| formula | symmetry | theory | remark | result |
|---|---|---|---|---|
| orthorhombic Ti2H | Pmmm | r2SCAN meta-GGA | - | conventional cell volume (Z = 2) 75.42 Å³; volume per atom 12.57 Å³ |
| tetragonal SrZn2GeSi | I4mm | r2SCAN meta-GGA | - | volume of the conventional unit cell (10 atoms) 196.0 Å³ |
| Ag2IrCuAl2 | F222 | r²SCAN+SOC | doubtful: this method may have relaxed the cell to another structure than the given one | volume of the conventional unit cell 420.8 Å³; number of atoms in the cell 24 |
| hexagonal LaZn3Si2 | P6/mmm | revTPSS | - | volume of the unit cell 104.2 Å³; number of atoms in the cell 6 |
| orthorhombic NdRh2Al10 | Cmcm | r2SCAN meta-GGA | - | unit cell volume 846.6 Å³; number of formula units Z 4 |
| rhombohedral TiVN2 | R-3m | r2SCAN meta-GGA | - | unit cell volume (hexagonal axes, 12 atoms) 111.4 Å³; volume per atom 9.280 Å³ |
| scheelite-type strontium molybdate | - | DFT (PBEsol) | - | cell volume V 344.7 Å³; number of atoms in the cell 24 |
| Fe6Zn | R-3 | r2SCAN meta-GGA | - | unit cell volume (hexagonal axes) 249.7 Å³; number of atoms in the cell 21; volume per atom 11.89 Å³ |
| orthorhombic AuScO | Pbam | r²SCAN+rVV10 | - | unit cell volume (72 atoms) 1068 Å³ |
| cubic Sc3NbO | Pm-3m | r2SCAN meta-GGA | - | unit cell volume (Z = 1) 86.85 Å³; volume per atom 17.37 Å³ |
| WTa3N2 | Imm2 | LAK | - | unit cell volume (Z = 2) 158.2 Å³ |
| hexagonal Hf3PtB4 | P-6m2 | r2SCAN meta-GGA | - | volume of the conventional unit cell (Z = 1) 96.32 Å³ |